Computed values

r2SCAN run on HfZrBi (space group Pnma), (100) facet, 11.2 Å thin film finished: average nearest-neighbor distance ⟨dNN⟩ = 2.963 Å, extent of the slab's atomic coordinates along the surface normal = 9.498 Å, shortest interatomic distance d_min = 2.874 Å
HSE06 run on SnSi3Ge6 (space group Cm), +2.25% shear strain between [010] and [100] finished: average nearest-neighbor distance ⟨dNN⟩ = 2.420 Å, shortest Si–neighbor distance in the first coordination shell = 2.398 Å, longest Si bond length in the first coordination shell = 2.583 Å
r2SCAN run on Sc5Co4Pd (space group P4/mmm), (110) facet, 4.3 Å thin film finished: average nearest-neighbor distance ⟨dNN⟩ = 2.428 Å, extent of the slab's atomic coordinates along the surface normal = 2.463 Å, shortest interatomic distance d_min = 2.377 Å
HSE06 run on SrMoS4 (space group I4_1/amd), (001) biaxial strain, ε∥ = +4.5%, ε⊥ = 0 finished: average nearest-neighbor distance ⟨dNN⟩ = 2.325 Å, shortest Mo–neighbor distance in the first coordination shell = 2.177 Å, longest Mo bond length in the first coordination shell = 2.177 Å